Simulation summary

Task: estimate the r2SCAN+U result for CsHg2UI6 (No. 148).
Answer: average atomic basin volume of cesium from Bader analysis 41.3 Å^3, average atomic basin volume of mercury from Bader analysis 48.2 Å^3, average atomic basin volume of uranium from Bader analysis 20.7 Å^3 and average atomic basin volume of iodine from Bader analysis 52.0 Å^3